orthorhombic intermetallic GdPt (Pnma, no. 62) by r²SCAN+D4 → unit cell volume 179.0 Å³, number of atoms in the cell 8, volume per atom 22.38 Å³
cubic Fe3Si (iron silicide) (Pm-3n, no. 223) by revTPSS → unit cell volume 88.32 Å³, number of formula units Z 2, volume per atom 11.04 Å³
h-ScN (P6_3/mmc, no. 194) by PW91 → unit cell volume (Z = 2) 54.23 Å³, volume per atom 13.56 Å³
tetragonal intermetallic W2IrCo (P4/mmm, no. 123) by HSEsol → unit cell volume (4 atoms) 54.01 Å³, volume per atom 13.50 Å³
orthorhombic Ag2PbGeS4 (Ama2, no. 40) by DFT-r2SCAN → unit cell volume (Z = 4) 729.3 Å³
monoclinic ZrSi3O8 (P2/m, no. 10) by DFT-PBE → unit cell volume (12 atoms) 111.6 Å³, volume per atom 9.299 Å³
tetragonal intermetallic CrCo5 (P4/mmm, no. 123) by MEAM (force field) → unit cell volume (Z = 1) 66.91 Å³, volume per atom 11.15 Å³
InTe-II by rSCAN → unit cell volume 241.6 Å³, number of formula units Z 4, volume per atom 30.21 Å³
Ir2InB (Imm2) by DFT-r2SCAN → unit cell volume (Z = 2) 113.4 Å³
monoclinic NaInSTe (Cc, no. 9) by MACE-MPA-0 (machine-learned potential) → unit cell volume (Z = 4) 519.3 Å³, volume per atom 32.46 Å³
tetragonal BaSnF4 (barium tin fluoride) (P4/nmm, no. 129) by PBE+D3(BJ) → unit cell volume (12 atoms) 210.1 Å³
PbMgSnTe3 (Imm2) by DFT-r2SCAN → unit cell volume 376.9 Å³, number of atoms in the cell 12
orthorhombic SrSc2O4 (strontium scandium oxide) (Ama2, no. 40) by DFT-PBEsol → unit cell volume (Z = 4) 468.3 Å³
Ni2In3 (P-3m1) by DFT-PBEsol → unit cell volume (Z = 1) 86.69 Å³
monoclinic GaSeI (P2_1/m, no. 11) by HSE06+D3 → unit cell volume (Z = 2) 205.8 Å³
rhombohedral KRbSn2S3 (potassium rubidium tin sulfide) (R-3m, no. 166) by MACE-MPA-0 (machine-learned potential) → unit cell volume (hexagonal axes, Z = 3) 771.8 Å³, volume per atom 36.75 Å³
NbTa3Si4 (Pmmm) by DFT-r2SCAN → unit cell volume (8 atoms) 125.5 Å³, volume per atom 15.69 Å³
InGaSb2 (C222) by PET-OMat-S (machine-learned potential) → unit cell volume (8 atoms) 210.1 Å³
cubic Mn21Al2B6 (manganese aluminum boride) (Fm-3m, no. 225) by DFT-PBE → unit cell volume (116 atoms) 1183 Å³, volume per atom 10.20 Å³
triclinic EuGe16Te31 (P1, no. 1) by r²SCAN+rVV10 → unit cell volume 1602 Å³, number of formula units Z 1, volume per atom 33.38 Å³
trigonal SrInGeH (P3m1, no. 156) by r²SCANh → unit cell volume (Z = 1) 87.32 Å³, volume per atom 21.83 Å³
monoclinic BaO4 (barium oxide) (C2/c, no. 15) by MACE-MPA-0 (machine-learned potential) → unit cell volume (Z = 4) 302.0 Å³
orthorhombic KNaY2F8 (potassium sodium yttrium fluoride) (Pmmm, no. 47) by DFT-r2SCAN → unit cell volume 170.3 Å³, number of formula units Z 1
monoclinic CuBi2F8 (copper bismuth fluoride) (C2/m, no. 12) by DFT-PBEsol → unit cell volume 311.2 Å³, number of atoms in the cell 22, volume per atom 14.14 Å³